MoW$_3$Co$_2$Ni$_8$Cu$_2$ (I4/mmm, #139) | PET-OMat-S (machine-learned potential) | volume of the unit cell (32 atoms) 387.1 Å³
Ti$_5$VRhNi (Pmm2, #25) | PET-OMat-S (machine-learned potential) | volume of the unit cell 119.9 Å³ | number of formula units Z 1
Nb4NiSn (P4/mcc) | BLYP | volume of the unit cell (12 atoms) 226.0 Å³
TlSbO3 (R-3) | rev-vdW-DF2 | volume of the unit cell (hexagonal axes) 542.7 Å³ | number of atoms in the cell 30 | volume per atom 18.09 Å³
MgZn$_2$As$_2$ (P$\bar{3}$m1, #164) | B3LYP | volume of the unit cell (Z = 1) 100.5 Å³
Ti$_5$Mo (P$\bar{3}$m1, #164) | MS0 | volume of the unit cell 99.88 Å³ | number of formula units Z 1
Ag$_3$Zn$_6$GaB$_2$O$_{12}$ (I222, #23) | MACE-MPA-0 (machine-learned potential) | volume of the unit cell (Z = 2) 556.7 Å³ | volume per atom 11.60 Å³
CuZnAlAs2 (Pmmm) | GGA-PBE | volume of the unit cell 100.7 Å³ | number of formula units Z 1
Rb2WCl3I3 (R3m) | GGA-PBEsol | volume of the unit cell (hexagonal axes) 919.7 Å³ | number of atoms in the cell 27
NbSn$_2$Se$_2$S$_4$ (C2/m, #12) | r2SCAN+D3(BJ)-ATM | volume of the unit cell 426.0 Å³ | number of formula units Z 2
RbSrCl3 (Pm-3m) | r2SCAN0 | volume of the unit cell (Z = 1) 179.3 Å³
La$_2$GeSi$_3$ (Imm2, #44) | HSE06 | volume of the unit cell (12 atoms) 266.4 Å³
CS$_2$ (Pnma, #62) | r2SCAN+D3(BJ) | volume of the unit cell 311.5 Å³ | number of formula units Z 4 | volume per atom 25.96 Å³
Ru2Cu4Si (C2/m) | r²SCAN | volume of the unit cell (84 atoms) 1020 Å³
V$_4$ZnAlN$_2$ (P$\bar{6}$m2, #187) | PET-OMat-S (machine-learned potential) | volume of the unit cell 94.66 Å³ | number of atoms in the cell 8 | volume per atom 11.83 Å³
SrFeO$_2$ (P4/mmm, #123) | GGA-PBEsol | volume of the unit cell 53.36 Å³ | number of atoms in the cell 4